Within r2SCAN meta-GGA, Ba₅InPt₂ (I4/mcm) is found to have a unit cell volume of 1203 Å³ and a number of formula units Z of 4.

Hf2GaBi3 (P-4m2) was studied in r²SCAN+rVV10, where its unit cell volume equals 142.5 Å³ and its number of atoms in the cell equals 6.

Within r2SCAN meta-GGA, BaNiTe₃ (Pnma) is found to have a unit cell volume (20 atoms) of 601.6 Å³.

Within r2SCAN meta-GGA, Al4P3N (Pm-3m) is found to have a unit cell volume of 113.9 Å³, a number of formula units Z of 1 and a volume per atom of 14.24 Å³.

Within HSE06 hybrid DFT, La₄N₄OSr (I4/m) is found to have a unit cell volume (20 atoms) of 366.2 Å³.

N₂YZr (C2/m) was studied in HSE06 hybrid DFT, where its unit cell volume equals 103.8 Å³ and its number of formula units Z equals 2.

Within DFT (PBEsol), AlB2-type magnesium diboride (P6/mmm) is found to have a unit cell volume of 28.41 Å³ and a number of atoms in the cell of 3.

Within r2SCAN meta-GGA, Hf4IrAs (P4/mcc) is found to have a unit cell volume (12 atoms) of 233.6 Å³.